Calculated properties

r2SCAN predicts that barium lanthanum cobalt oxide (BaLaCoO4) (I4mm) has a conventional cell volume of 189.3 Å³, a number of atoms in the cell of 14 and a volume per atom of 13.52 Å³. PBEsol gives CdIn2GeBi4 (I-42m) a conventional cell volume (16 atoms) of 572.7 Å³. r2SCAN gives Tb4GaSbS9 (Aea2) a conventional cell volume (Z = 8) of 2660 Å³. PBEsol gives NaBiV2O7 (C2) a conventional cell volume (22 atoms) of 330.6 Å³. PBE gives NaNCO (R3m) a conventional cell volume (hexagonal axes, Z = 3) of 177.6 Å³. HSE06+D3 predicts that AlSF (P3m1) has a conventional cell volume (Z = 1) of 57.81 Å³. r2SCAN predicts that the Ti-Rh-Ga compound TiRh6Ga (P4/mmm) has a conventional cell volume of 111.3 Å³, a number of formula units Z of 1 and a volume per atom of 13.91 Å³. HSE06+D3 gives C2As4O4Se3 (C2/c) a conventional cell volume of 1132 Å³ and a number of formula units Z of 4. PBE gives spinel CdY2Se4 (Fd-3m) a conventional cell volume (Z = 8) of 1642 Å³ and a volume per atom of 29.33 Å³. r2SCAN predicts that ordered LiMg0.25Hg0.75 (Immm) has a conventional cell volume of 292.8 Å³ and a number of atoms in the cell of 16. r2SCAN+rVV10 predicts that AuPClF3 (Pnma) has a conventional cell volume of 430.3 Å³ and a number of atoms in the cell of 24. LDA gives wurtzite cadmium(II) sulfide (P63mc) a conventional cell volume of 95.40 Å³, a number of atoms in the cell of 4 and a volume per atom of 23.85 Å³. PBE+D3(BJ) predicts that tungsten hafnium molybdenum selenide (WHfMo2Se8) (Pmm2) has a conventional cell volume of 247.2 Å³, a number of formula units Z of 1 and a volume per atom of 20.60 Å³. PBEsol predicts that Hf3GeO8 (Amm2) has a conventional cell volume (Z = 2) of 255.8 Å³ and a volume per atom of 10.66 Å³. r2SCAN gives the Ta-V compound Ta8V (I4/mmm) a conventional cell volume of 317.3 Å³ and a number of atoms in the cell of 18. mBEEF gives SnSb2O6 (C2/c) a conventional cell volume of 465.1 Å³, a number of atoms in the cell of 36 and a volume per atom of 12.92 Å³. LDA gives Pt3ZrSe5Te3 (P3m1) a conventional cell volume of 273.4 Å³ and a number of atoms in the cell of 12. PBE gives SiO2 (silicon dioxide) (P6222) a conventional cell volume (9 atoms) of 125.9 Å³ and a volume per atom of 13.99 Å³. r2SCAN+D3(BJ) predicts that lanthanum scandium bismuth antimonide (La2Sc2BiSb) (I4mm) has a conventional cell volume (12 atoms) of 347.0 Å³. PBEsol predicts that Al3Ti3CN5 (P3m1) has a conventional cell volume of 107.9 Å³, a number of formula units Z of 1 and a volume per atom of 8.989 Å³. PBEsol predicts that barium lanthanum silver oxide (BaLaAgO4) (I4mm) (remark: doubtful: it relaxed to a cell whose proportions differ from the given one's by over 8%) has a conventional cell volume of 211.8 Å³ and a number of formula units Z of 2. WC predicts that LiAlO2 (lithium metaaluminate) (P41212) has a conventional cell volume of 169.9 Å³ and a number of formula units Z of 4. BLYP predicts that cesium sodium chromium fluoride (Cs2NaCrF6) (Fm-3m) has a conventional cell volume of 696.8 Å³ and a number of formula units Z of 4. r2SCAN predicts that Sr2La2S3OCl2 (Pm) has a conventional cell volume (10 atoms) of 369.3 Å³.